Calculated properties

[r2SCAN] MoNb2Ti (space group Immm): unit cell volume (8 atoms) = 136.4 Å³
[PBEsol] GeO7SiY2 (space group Cm): unit cell volume = 296.4 Å³, number of atoms in the cell = 22
[LDA] AlP (space group C2/m): conventional cell volume (Z = 4) = 164.2 Å³
[PBE] C2TiV (space group R-3m): cell volume (hexagonal axes) = 114.4 Å³, number of formula units Z = 3, volume per atom = 9.533 Å³
[TM] Pt4SiSn3Ti4 (space group P-43m): unit cell volume = 225.0 Å³, number of atoms in the cell = 12
[LDA] Al2AsSb (space group R3m): unit cell volume (hexagonal axes, 12 atoms) = 303.5 Å³
[r2SCAN] Co3Cu5 (space group R-3m): volume of the unit cell (hexagonal axes, Z = 3) = 268.3 Å³, volume per atom = 11.18 Å³
[MACE-MPA-0+D3(BJ) (machine-learned potential)] CaO3Zr (space group I4/mcm): unit cell volume (20 atoms) = 268.6 Å³
[r2SCAN] Y2Co15Ni2 (space group C2/m): cell volume V = 477.3 Å³, number of formula units Z = 2
[r2SCAN+D3(BJ)] N2OSe3 (space group Cc): unit cell volume (Z = 4) = 467.5 Å³
[rVV10] PbSSeSn (space group Pm): cell volume = 224.9 Å³, number of formula units Z = 2
[PBEsol] PbSeTe2Zn2 (space group P3m1): conventional cell volume (Z = 1) = 182.7 Å³, volume per atom = 30.45 Å³